First-principles data

- cubic Al₂Ni(211) (Fm3̄m, No. 225), treated as non-magnetic: r²SCAN WF 4.2 eV
- ZnIn2SnSb4 (I-42m): Boltzmann equation in r2SCAN (remark: without scattering by electrons) κ_ph anisotropy ratio (max/min, 300 K, r2SCAN-BTE) 1.00, smallest eigenvalue of the κ_L tensor at 300 K (r2SCAN-BTE) 11.57 W/(m K), direction-averaged lattice contribution to the thermal conductivity at 300 K from Boltzmann transport theory at the r2SCAN level 11.58 W/(m K), r²SCAN κ_l,avg at T = 300 K and grain size d = 20 nm 2.14 W/(m K)
- rhombohedral La₂MgNiO₆ (R3̄, No. 148), nitrogen substituting for oxygen (N_O): r2SCAN with HSE06 band edges FWHM at 300 K of the luminescence from hole capture by a centre of charge -1 0.45 eV
- rutile magnesium difluoride, copper in an interstitial position (Cuᵢ): HSE (2+/1+) double donor level above the valence band 3.41 eV, (2+/1+) double donor level below the conduction band 6.06 eV, (1+/0) donor level above the valence band 7.82 eV, (1+/0) donor level below the conduction band 1.65 eV, (0/1−) acceptor level above the valence band 7.90 eV, (0/1−) acceptor level below the conduction band 1.57 eV
- cubic CsPbBr₃ (100)/Ba₂NF (101̄4) heterojunction: r2SCAN+rVV10 with HSE06 band edges valence band offset E_v(CsPbBr₃) − E_v(Ba₂NF) -0.75 eV
- tetragonal Pt₅Sc₄Zn (P4/mmm, No. 123): r²SCAN L* 76, a* 2, b* coordinate in CIELAB colour space 22, CIELAB chroma C* 22
- Cs5S2I (I4/mcm): r2SCAN+rVV10 number of 5p electrons per cesium atom in filled states 5.9, centroid of the occupied Cs 5p PDOS (E_VBM = 0) -8.59 eV, number of 3p electrons per sulfur atom in filled states 5.4, centroid of the occupied S 3p PDOS (E_VBM = 0) -0.36 eV, number of 5p electrons per iodine atom in filled states 5.7, centroid of the occupied I 5p PDOS (E_VBM = 0) -2.70 eV
- monoclinic Ba₄I₂STe (P2/m, No. 10): HSE DOS within ~0.4 eV of E_F 0.419 states/eV per atom
- Ti3P-type Nb₃Si, beryllium in an interstitial position (Beᵢ): r²SCAN E_bind (single Be interstitial) -1.34 eV, change in cell volume induced by one extra beryllium atom 9.3 Å^3, total magnetic moment of the cell with one extra Be atom relative to the pristine cell 0.00 μB
- triclinic K₄GeO₄ (potassium orthogermanate) (P1̄, No. 2), hole-type charge carriers: r2SCAN + spin-orbit coupling (remark: The holes are so heavy that they may hop rather than move in bands, which the calculation assumes) thermoelectric power (TEP) at 300 K with doping of 1e+18 per cubic centimetre 726 μV/K, thermoelectric power (TEP) at 300 K with doping of 1e+19 per cubic centimetre 528 μV/K, thermoelectric power (TEP) at 300 K with doping of 1e+20 per cubic centimetre 331 μV/K, thermoelectric power (TEP) at 300 K with doping of 1e+21 per cubic centimetre 148 μV/K
- Sc2Cu2Bi (P4/mbm): r²SCAN imaginary part of the interband dielectric function at 0.5 eV 23, imaginary part of the interband dielectric function at 0.75 eV 33, imaginary part of the interband dielectric function at 1 eV 44, imaginary part of the interband dielectric function at 1.25 eV 35, imaginary part of the interband dielectric function at 1.5 eV 23, imaginary part of the interband dielectric function at 2 eV 23
- orthorhombic Ca₂CdSb₂ (Pnma, No. 62): r2SCAN+rVV10 electron effective mass along b 0.13 m_e, electron mass parallel to the a-axis 1.1 m_e, electron mass parallel to the c-axis 1.2 m_e
- orthorhombic Al₂MoO₁₀Se₂ (Pnma, No. 62): r²SCAN number of 3p electrons per aluminum atom in filled states 0.7, centroid of the occupied Al 3p PDOS (E_VBM = 0) -4.49 eV, number of 4d electrons per molybdenum atom in filled states 3.4, centroid of the occupied Mo 4d PDOS (E_VBM = 0) -3.73 eV, number of 4p electrons per selenium atom in filled states 2.1, centroid of the occupied Se 4p PDOS (E_VBM = 0) -4.90 eV
- trigonal MnO₉Sn₂Sr₃ (P3̄m1, No. 164): r2SCAN+U shifted to the HSE06 gap refractive index extrapolated to infinite wavelength 2.09, electronic part of the relative permittivity (ε_el) 4.36, refractive index n (λ = 589 nm) 2.17, optical birefringence (λ → ∞) 0.003, birefringence at a wavelength of 589 nm 0.009, ν_d 16
- monoclinic Cs₂I₄InNa (P2/m, No. 10): GGA-PBEsol average volume per atom 45 A^3/atom
- monoclinic Lu₁₅O₂₄Sc (C2, No. 5): r²SCAN (remark: signs depend on the cell's orientation) SHG tensor component d22 -0.29 pm/V, SHG tensor component d23 0.21 pm/V, SHG tensor component d16 -0.09 pm/V, SHG tensor component d14 0.05 pm/V